Computed values

At the r²SCAN+rVV10 level, Pb₄As₂S₆ICl (Pmn2₁) shows a modulus of the chlorine nuclear quadrupole coupling e²Qq/h of 11.7 MHz and a highest Cl NQR frequency of 5.89 MHz.